SrCa4O5 (C2/m), interstitial Ca, in the growth that favours it most | r2SCAN with HSE06 band edges | formation energy with Fermi level in mid gap: 3.48 eV
Co2 Ni1 S4 (Fd-3m, #227) | r2SCAN (remark: metallic, and in good metals electrons carry most of the heat) | electronic thermal conductivity by Wiedemann Franz at 300 K: 16 W/(m K) | bulk over shear modulus: 2.27 | longitudinal sound speed: 6.51 km/s | transverse sound speed: 3.43 km/s | mean sound speed: 3.84 km/s | Debye temperature: 470 K | minimum lattice thermal conductivity: 1.3 W/(m K)
Mn2CoZn (P4mm) | r2SCAN | states at the Fermi level per eV per atom of its element (Mn 3d): 0.31 | states at the Fermi level per eV per atom of its element (Co 3d): 0.32 | states at the Fermi level per eV per atom of its element (Zn 3d): 0.014
Ge0.28As0.26Sb0.15Se0.31 glass | r2SCAN (remark: a learned potential made the glass) | static dielectric constant: 20.152
Ag1 Ba2 Bi3 Pt4 (P-4m2, #115) | r2SCAN+rVV10 | states at the Fermi level per eV per atom of its element (Ba 5d): 0.43 | states at the Fermi level per eV per atom of its element (Pt 5d): 0.34 | states at the Fermi level per eV per atom of its element (Ag 4d): 0.053 | states at the Fermi level per eV per atom of its element (Bi 6s): 0.045 | states at the Fermi level per eV per atom of its element (Bi 6p): 0.48
CaY2Au4In (R-3m) | r2SCAN | states at Fermi level with spin-orbit coupling: 0.40 per eV per atom
Cs1 F6 U1 (R-3, #148) | r2SCAN+U and HSE06 | strongest infrared line: 493 cm-1 | strongest infrared line's intensity: 931 km/mol | total infrared intensity: 1679 km/mol | highest polar longitudinal frequency: 568 cm-1
B12 Hf1 (Fm-3m, #225) | LDA | volume: 7.4 Å³ per atom
Al1 Ir1 Rh6 (P4/mmm, #123) | HSE06 | calculated band gap: 0.00 eV
Cl5 F1 Tl2 V1 (I4mm, #107) | HSE06 | calculated least direct gap: 2.18 eV | calculated band gap with spin-orbit coupling: 1.98 eV
Ni3 O4 Zn1 (P-3m1, #164) | r2SCAN+U | volume: 9.3 Å³ per atom
Cmc2_1 WP2(010) grown on R-3m AgScO2(01-12) | r2SCAN+rVV10 (remark: this method failed a lab check: work of separation) | work of separation: 0.74 J/m²